DFT results

Al2AuAgTe4 (space group I-42m)
functional: r2SCAN
n (E ⊥ c): 2.944
index of refraction for c-polarized light: 3.049

Hf2N2S (space group I4/mmm)
functional: LDA
volume per atom: 19.3 Å³ per atom

CsTa3O12Se2 (space group P-3m1)
functional: r2SCAN shifted to the HSE06 gap
refractive index perpendicular to the c axis at 589 nm: 2.05
refractive index at 589 nm for light polarized along c: 1.86

Ta2ZrC3 (space group Immm)
functional: r2SCAN
volume per atom: 11.7 Å³ per atom

RuTe2 (space group Pa-3)
functional: r2SCAN
density-of-states mass of conduction electrons: 0.28 m0
conduction band effective density of states Nc at 300 K: 3.6e+18 cm^-3
energy difference between the first and second conduction bands: 1.25 eV
mh: 1.7 m0
valence-band density-of-states effective mass: 9.4 m0
300 K effective density of valence-band states NV: 7.2e+20 cm^-3

NbZr3CN3 (space group P4/mmm)
functional: MS-PBEl
E_form: -1.35 eV atom⁻¹

Lu2SrO4 (space group Fd-3m), at 600 K
functional: r2SCAN
median mean free path of heat-carrying phonons: 56 nm
median heat-carrier speed: 2.5 km s⁻¹
median lifetime of the phonons responsible for heat conduction: 20 ps

KMn2O9HP2 (space group P2_1/m)
functional: r2SCAN+U shifted to the HSE06 gap
calculated energy difference ΔE (absorption onset minus band gap): 0.46 eV
optical absorption edge at 10 μm⁻¹ (direct transitions only): 3.82 eV
589 nm absorption coefficient due to k-conserving transitions: 0.00 per μm
ideal PCE at 0.5 μm absorber thickness (direct transitions only): 6.1 %

VMnSiO4 (space group Pnma)
functional: r2SCAN+U
density: 4.13 g/cc
energy above the convex hull of competing phases: -3 meV per atom

Mn2CaO4 (space group Fddd)
functional: r2SCAN+U shifted to the HSE06 gap
zero-frequency electronic refractive index: 2.04
optical dielectric constant: 4.16
real part of the complex refractive index at 589 nm: 2.10
birefringence in the long-wavelength limit: 0.317
Δn(589 nm): 0.354
constringence: 25
observed: Mn2CaO4 (marokite, Pbcm): refractive index 2.42 (at 589 nm, greatest principal value, approximate)

K3MnBr5 (space group I4/mcm)
functional: r2SCAN+U+rVV10 shifted to the HSE06 gap
zero-frequency electronic refractive index: 1.72
optical dielectric constant: 2.97
real part of the complex refractive index at 589 nm: 1.76
birefringence in the long-wavelength limit: 0.015
Δn(589 nm): 0.017
constringence: 33

Hf4MnN2 (space group Cmcm)
functional: r2SCAN with spin–orbit coupling
orbital magnetic moment of manganese with spins along c: -0.033 Bohr magnetons